Task: estimate the PET-OMat-S (machine-learned potential) result for tetragonal Fe$_2$Ni (#139).
Answer: conventional cell volume (Z = 2) 68.38 Å³

Task: estimate the r²SCAN result for hexagonal ordered Sn$_{0.5}$Ge$_{0.5}$ (#186).
Answer: unit cell volume 115.0 Å³, number of atoms in the cell 4 and volume per atom 28.75 Å³

Task: estimate the GGA-PBE result for MgGeAs2 (P3m1).
Answer: cell volume V 104.6 Å³ and number of formula units Z 1

Task: estimate the PET-OMAD-S (machine-learned potential) result for orthorhombic NiSi (#59).
Answer: unit cell volume 45.23 Å³ and number of atoms in the cell 4

Q: What does vdW-DF give for Sc2Ge2Se7 (C2/m)?
A: The unit cell volume is 663.8 Å³, the number of atoms in the cell is 22 and the volume per atom is 30.17 Å³.

Task: estimate the GGA-PBEsol result for TaPd2Cu (I4/mmm).
Answer: unit cell volume 114.3 Å³ and number of atoms in the cell 8

Q: What does r2SCAN+SOC give for delafossite YCuO$_2$ (#166)?
A: The unit cell volume (hexagonal axes) is 183.7 Å³ and the number of atoms in the cell is 12.

Q: What does GGA-PBEsol give for rhombohedral MnS (#166)?
A: The volume of the conventional unit cell (hexagonal axes) is 95.99 Å³ and the number of atoms in the cell is 6.

Task: estimate the r²SCAN result for Bi2Sn3As6 (R3m).
Answer: unit cell volume (hexagonal axes) 840.1 Å³ and number of atoms in the cell 33

Task: estimate the r2SCANh result for orthorhombic CuGaSeS (#24).
Answer: unit cell volume (16 atoms) 321.8 Å³

Q: What does r2SCAN+rVV10 give for GdMnBr (P-3m1)?
A: The volume of the conventional unit cell is 154.2 Å³, the number of atoms in the cell is 6 and the volume per atom is 25.70 Å³.

Task: estimate the GGA-PBE result for CaSn2F6 (Ibam).
Answer: conventional cell volume 672.8 Å³, number of formula units Z 4 and volume per atom 18.69 Å³

Task: estimate the r2SCAN+rVV10 result for tetragonal B$_2$SeS$_2$ (#82).
Answer: unit-cell volume (Z = 16) 1567 Å³

Task: estimate the GGA-PBEsol result for tetragonal MnAu$_7$ (#139).
Answer: unit cell volume (Z = 2) 268.3 Å³

Q: What does LDA give for tetragonal LaAg$_2$SnGe (#107)?
A: The conventional cell volume is 214.6 Å³ and the number of atoms in the cell is 10.

Q: What does r²SCAN give for orthorhombic La$_2$MnGe$_4$ (#38)?
A: The volume of the unit cell (14 atoms) is 321.2 Å³.

Q: What does r2SCAN-L give for hexagonal Mg$_3$PdGa$_2$Al$_3$ (#189)?
A: The unit cell volume is 158.4 Å³, the number of atoms in the cell is 9 and the volume per atom is 17.60 Å³.

Task: estimate the GGA-PBE result for hexagonal Zr$_6$FeIn$_2$ (#189).
Answer: conventional cell volume 194.7 Å³ and number of atoms in the cell 9

Q: What does GGA-PBEsol give for tetragonal Ti$_2$CoIrSb$_2$ (#115)?
A: The unit cell volume (Z = 1) is 106.5 Å³ and the volume per atom is 17.74 Å³.

Task: estimate the r²SCAN result for hexagonal CaHgGe (#186).
Answer: volume of the unit cell (Z = 2) 139.5 Å³

Q: What does HSE06+D3 give for orthorhombic KInI$_2$ (#62)?
A: The unit cell volume (16 atoms) is 644.5 Å³.

Task: estimate the PET-OMat-S (machine-learned potential) result for tetragonal RbBi (#123).
Answer: conventional cell volume (2 atoms) 75.85 Å³

Q: What does GGA-PBEsol give for ZrTa2SiC4 (P3m1)?
A: The unit cell volume is 107.5 Å³, the number of atoms in the cell is 8 and the volume per atom is 13.44 Å³.

Task: estimate the PBE0-1/3 result for In4GaP2Sb3 (R3m).
Answer: unit cell volume (hexagonal axes) 884.8 Å³ and number of formula units Z 3

Task: estimate the r²SCAN result for monoclinic TaCO$_4$ (#14).
Answer: cell volume 312.2 Å³ and number of formula units Z 4

Task: estimate the r2SCAN+rVV10 result for monoclinic Zn$_3$Te$_4$ (#5).
Answer: volume of the unit cell (14 atoms) 409.6 Å³

Task: estimate the MS-PBEl result for cubic Ta$_7$Ge (#200).
Answer: unit-cell volume (Z = 1) 140.2 Å³

Task: estimate the r²SCAN result for PdSe (P42/mbc).
Answer: volume of the conventional unit cell (48 atoms) 964.3 Å³ and volume per atom 20.09 Å³

Q: What does r²SCAN give for ZrTi2C3 (P-3m1)?
A: The unit cell volume (6 atoms) is 66.78 Å³ and the volume per atom is 11.13 Å³.

Q: What does r²SCAN give for hexagonal SrNi$_2$Si (#194)?
A: The volume of the conventional unit cell is 146.2 Å³ and the number of atoms in the cell is 8.

Task: estimate the r2SCAN+U result for triclinic Fe$_4$(P$_4$O$_{13}$)(PO$_4$)(P$_2$O$_7$) (#2).
Answer: unit cell volume (70 atoms) 885.5 Å³

Q: What does r²SCAN give for monoclinic Sr$_2$NiZn$_2$ (#12)?
A: The conventional cell volume is 515.0 Å³ and the number of formula units Z is 4.